{"formula": "amorphous 44.6In₂O₃·20.7Al₂O₃·19.8WO₃·14.9ZnO", "xc": "r²SCAN+rVV10", "remark": "a learned potential made the glass", "vibrational entropy at 300 K [k_B per atom]": 2.45, "zero-point energy [meV/atom]": 69.8}
{"formula": "amorphous 47.1ZnO·17.6Ga₂O₃·35.3SnO₂", "xc": "r²SCAN+rVV10", "remark": "a learned potential made the glass", "vibrational entropy at 300 K [k_B per atom]": 2.51, "zero-point energy [meV/atom]": 65.7}
{"formula": "amorphous Fe63B14Co13W10", "xc": "DFT-r2SCAN", "remark": "a learned potential made the glass", "vibrational entropy at 300 K [k_B per atom]": 3.32, "zero-point energy [meV/atom]": 43.3}
{"formula": "amorphous 78.6In₂O₃·10.7SiO₂·10.7ZnO", "xc": "r²SCAN+rVV10", "remark": "a learned potential made the glass", "vibrational entropy at 300 K [k_B per atom]": 2.65, "zero-point energy [meV/atom]": 62.7}
{"formula": "amorphous Na34Si34Al32 oxide", "xc": "r²SCAN+rVV10", "remark": "a learned potential made the glass", "vibrational entropy at 300 K [k_B per atom]": 2.07, "zero-point energy [meV/atom]": 87.0}
{"formula": "Mo₇₂Ni₁₆Nb₁₂ metallic glass", "xc": "DFT-r2SCAN", "remark": "a learned potential made the glass; some cells are partly ordered", "vibrational entropy at 300 K [k_B per atom]": 4.03, "zero-point energy [meV/atom]": 31.0}
{"formula": "a-Al₀.₄₄Si₀.₂₆B₀.₁₈Mg₀.₁₂O₁.₃₈₉N₀.₁₂₁", "xc": "r²SCAN+rVV10", "remark": "a learned potential made the glass", "vibrational entropy at 300 K [k_B per atom]": 1.62, "zero-point energy [meV/atom]": 101}
{"formula": "a-Ge₂₈Sb₁₉Te₂₆Se₂₇", "xc": "r²SCAN+rVV10", "remark": "a learned potential made the glass", "vibrational entropy at 300 K [k_B per atom]": 5.39, "zero-point energy [meV/atom]": 21.9}
{"formula": "amorphous 43.6SnO₂·21.2In₂O₃·20.6ZrO₂·14.5ZnO", "xc": "r²SCAN+rVV10", "remark": "a learned potential made the glass", "vibrational entropy at 300 K [k_B per atom]": 2.50, "zero-point energy [meV/atom]": 64.6}
{"formula": "a-(Ga₂O₃)₀.₃₈₇(In₂O₃)₀.₂₉₄(SnO₂)₀.₃₁₉", "xc": "r²SCAN+rVV10", "remark": "a learned potential made the glass", "vibrational entropy at 300 K [k_B per atom]": 2.45, "zero-point energy [meV/atom]": 67.0}
{"formula": "a-(HfO₂)₀.₈₈(SiO₂)₀.₁₂", "xc": "r²SCAN+rVV10", "remark": "a learned potential made the glass", "vibrational entropy at 300 K [k_B per atom]": 2.35, "zero-point energy [meV/atom]": 72.1}
{"formula": "amorphous Si57Sr35Al8 oxynitride with 36% N", "xc": "r²SCAN+rVV10", "remark": "a learned potential made the glass", "vibrational entropy at 300 K [k_B per atom]": 2.04, "zero-point energy [meV/atom]": 88.6}